DFT results

Formula, Symmetry, Functional, Result
Ta2N (ditantalum nitride), P-31m, PET-MAD-S 1.6 (machine-learned potential), cell volume V 120.1 Å³; number of atoms in the cell 9
La2Ir, P-3m1, vdW-DF, cell volume V (Z = 1) 105.6 Å³
Mg16ReAs7N24, Pm, r2SCANh, cell volume V 575.5 Å³; number of formula units Z 1
ZrVAs, I4/mmm, PBEsol, cell volume V (12 atoms) 194.4 Å³
CeAs5, P21/m, PBEsol, cell volume V (Z = 2) 258.3 Å³
HfNb3In2, P1, r2SCAN, cell volume V 236.1 Å³; number of atoms in the cell 12
Na7Be8GaCmO4(AsO4)7, C2, PBE0, cell volume V 1388 Å³; number of atoms in the cell 112; volume per atom 12.39 Å³
CsLaCdS3 (cesium lanthanum cadmium sulfide), Cmcm, PBEsol, cell volume V (24 atoms) 720.8 Å³; volume per atom 30.03 Å³
ordered CdS0.5Te0.5, P-4m2, PET-OMat-S (machine-learned potential), cell volume V 123.9 Å³; number of atoms in the cell 4
AgBi3O4Br2, Amm2, r2SCANh, cell volume V 388.6 Å³; number of formula units Z 2; volume per atom 19.43 Å³
Nb-Mo-Co compound Nb2Mo2Co3, P3m1, PBEsol, cell volume V 94.66 Å³; number of atoms in the cell 7
Ga2SiTe, I-42d, r2SCAN-L, cell volume V (16 atoms) 412.9 Å³
Zr5TiN2 (zirconium titanium nitride), Pmmm, r2SCAN, cell volume V 279.0 Å³; number of formula units Z 2
NbSi4C5, I-4m2, GFN1-xTB (tight binding), cell volume V 236.3 Å³; number of formula units Z 2
AuAlGa, F-43m, PBEsol, cell volume V 218.0 Å³; number of formula units Z 4
ordered Ga0.2In0.8As0.6Sb0.4, R3m, PBEsol, cell volume V (hexagonal axes) 885.5 Å³; number of atoms in the cell 30